Simulation summary

Compound  Symmetry  Functional  Result
RhAgRb<sub>2</sub>H<sub>6</sub>  P-3m1  LAK  unit cell volume (10 atoms) 167.7 Å³; volume per atom 16.77 Å³
ZnAg<sub>2</sub>Br<sub>2</sub>I<sub>2</sub>  P1  DFT-r2SCAN  unit cell volume (7 atoms) 230.5 Å³
ordered Hf<sub>0.5</sub>Zr<sub>0.5</sub>Mo<sub>2</sub>  F-43m  DFT-r2SCAN  unit cell volume 434.4 Å³; number of atoms in the cell 24; volume per atom 18.10 Å³
PtSe  Fm-3m  DFT-PBEsol  unit cell volume 141.5 Å³; number of formula units Z 4
N2S3Cl2  P21  r²SCAN+D4  unit cell volume 315.8 Å³; number of formula units Z 2; volume per atom 22.56 Å³
NiCs<sub>4</sub>O<sub>2</sub>Cl<sub>3</sub>  P2<sub>1</sub>/m  r²SCAN+U  unit cell volume (Z = 2) 671.4 Å³; volume per atom 33.57 Å³
PrMn6Ge4Si2  No. 191  DFT-PBE  unit cell volume (13 atoms) 190.1 Å³
Pt<sub>6</sub>MnSb  P4/mmm  DFT-r2SCAN  unit cell volume 126.3 Å³; number of atoms in the cell 8
hexagonal lanthanum sesquioxide  P-3m1  PET-MAD-S 1.6 (machine-learned potential)  unit cell volume (Z = 1) 81.47 Å³
TiGe  P6<sub>3</sub>/mmc  MACE-MPA-0 (machine-learned potential)  unit cell volume (4 atoms) 86.71 Å³
W<sub>4</sub>ZrHf  F-43m  DFT-r2SCAN  unit cell volume 440.9 Å³; number of formula units Z 4
cubic calcium metastannate  -  DFT-HSE06  unit cell volume (Z = 1) 64.62 Å³
tetragonal tungstia  P4/nmm  DFT-PBE  unit cell volume (Z = 2) 112.8 Å³
copper cyanide  P6mm  DFT-PBEsol  unit cell volume 44.52 Å³; number of atoms in the cell 3
molybdenum diboride  Pmmn  DFT-r2SCAN  unit cell volume (Z = 2) 57.24 Å³; volume per atom 9.539 Å³
Ti3SnO  Pm-3m  DFT-r2SCAN  unit cell volume 74.45 Å³; number of formula units Z 1; volume per atom 14.89 Å³